Computed values

Calculations on triclinic C6H16Cl6N4O4Re in P-1, no. 2 with r²SCAN+rVV10 yield a stiffness coefficient c44 of 10.3 GPa, a stiffness coefficient c55 of 10.5 GPa, a stiffness coefficient c66 of 10.0 GPa, a stiffness coefficient c14 of -1.4 GPa, a stiffness coefficient c15 of -8.8 GPa and a stiffness coefficient c16 of -1.9 GPa.
Calculations on HfNiPdGa in F-43m with r2SCAN yield a stiffness coefficient c11 of 189 GPa, a stiffness coefficient c12 of 161 GPa and a stiffness coefficient c44 of 19.1 GPa.
With r2SCAN, we obtain for orthorhombic Mg2Pd2Ga in Immm, no. 71 a stiffness coefficient c44 of 11.7 GPa, a stiffness coefficient c55 of 22.2 GPa and a stiffness coefficient c66 of 53.0 GPa.
Calculations on orthorhombic Ca3IrN3 in Cmcm, no. 63 with r2SCAN yield a stiffness coefficient c44 of 55.2 GPa, a stiffness coefficient c55 of 48.7 GPa and a stiffness coefficient c66 of 44.2 GPa.
With r2SCAN, we obtain for monoclinic SrMgGe2O6 in C2/c, no. 15 a stiffness coefficient c46 of 0.7 GPa.
With r²SCAN+U, we obtain for triclinic CaW2O6 in P1, no. 1 a stiffness coefficient c44 of 72.5 GPa, a stiffness coefficient c55 of 63.7 GPa, a stiffness coefficient c66 of 138 GPa, a stiffness coefficient c14 of -0.2 GPa, a stiffness coefficient c15 of 1.7 GPa and a stiffness coefficient c16 of -4.7 GPa.
With r2SCAN, we obtain for rhombohedral BiZnIn2O6 in R3, no. 146 a stiffness coefficient c15 of -9.1 GPa.
Calculations on monoclinic AgCuFeO4 in C2/m, no. 12 with r²SCAN+U yield a stiffness coefficient c44 of 14.4 GPa, a stiffness coefficient c55 of 32.9 GPa, a stiffness coefficient c66 of 27.7 GPa, a stiffness coefficient c15 of -0.8 GPa, a stiffness coefficient c25 of 11.3 GPa and a stiffness coefficient c35 of -9.7 GPa.
With r²SCAN+U, we obtain for triclinic MgNb4VO12 in P1, no. 1 a stiffness coefficient c24 of 16.7 GPa, a stiffness coefficient c25 of -1.2 GPa, a stiffness coefficient c26 of -0.2 GPa, a stiffness coefficient c34 of 10.3 GPa, a stiffness coefficient c35 of -1.3 GPa and a stiffness coefficient c36 of -0.4 GPa.
With r2SCAN, we obtain for MgB12C2 in C2/c a stiffness coefficient c11 of 471 GPa, a stiffness coefficient c12 of 126 GPa, a stiffness coefficient c13 of 144 GPa, a stiffness coefficient c22 of 429 GPa, a stiffness coefficient c23 of 96.2 GPa and a stiffness coefficient c33 of 505 GPa.
With r2SCAN, we obtain for cubic NbZn7 in Fm-3m, no. 225 a stiffness coefficient c11 of 124 GPa, a stiffness coefficient c12 of 99.0 GPa and a stiffness coefficient c44 of 67.8 GPa.
With r2SCAN, we obtain for Ca3Au2Zn2As4 in P-3m1 a stiffness coefficient c11 of 144 GPa, a stiffness coefficient c12 of 67.9 GPa, a stiffness coefficient c13 of 28.8 GPa, a stiffness coefficient c33 of 94.1 GPa, a stiffness coefficient c44 of 27.9 GPa and a stiffness coefficient c14 of -2.1 GPa.
Calculations on hexagonal K2S in P6_3/mmc, no. 194 with r²SCAN+rVV10 yield a stiffness coefficient c11 of 46.9 GPa, a stiffness coefficient c12 of 33.8 GPa, a stiffness coefficient c13 of 9.5 GPa, a stiffness coefficient c33 of 31.0 GPa and a stiffness coefficient c44 of 15.5 GPa.
Calculations on tetragonal Hf2GaSb3 in P-4m2, no. 115 with r2SCAN yield a stiffness coefficient c11 of 176 GPa, a stiffness coefficient c12 of 65.1 GPa, a stiffness coefficient c13 of 55.7 GPa, a stiffness coefficient c33 of 203 GPa, a stiffness coefficient c44 of 57.3 GPa and a stiffness coefficient c66 of 99.5 GPa.
Calculations on AgCuAl2O4 in P-6m2 with r2SCAN yield a stiffness coefficient c11 of 318 GPa, a stiffness coefficient c12 of 86.5 GPa, a stiffness coefficient c13 of 77.7 GPa, a stiffness coefficient c33 of 548 GPa and a stiffness coefficient c44 of 24.2 GPa.
Calculations on Pr3CBr5 in P-1 with r²SCAN+rVV10 yield a stiffness coefficient c24 of 2.5 GPa, a stiffness coefficient c25 of -1.6 GPa, a stiffness coefficient c26 of -9.2 GPa, a stiffness coefficient c34 of -10.6 GPa, a stiffness coefficient c35 of -7.0 GPa and a stiffness coefficient c36 of 3.0 GPa.